Simulation summary

| Crystal | Case | Functional | Remark | Result |
|---|---|---|---|---|
| ordered zinc-blende In₀.₅Ga₀.₅As | Beᵢ diffusion, doubly positive | RPA+ on HSE06's orbitals | The program warned of gap_may_close | E_m in the (0 0 1) plane 0.96 eV |
| β-Si₃N₄ | Agᵢ diffusion, net charge 0, unpaired electrons: 1 | RPA+ on r²SCAN's orbitals | The program warned of lost_moment; this method missed its lab check | migration barrier along [0 0 1] 0.05 eV |
| wurtzite BeO | Feᵢ diffusion, net charge 0, unpaired electrons: 2 | RPA+ on HSE06's orbitals | this method missed its lab check | E_m in the (0 0 1) plane 0.52 eV |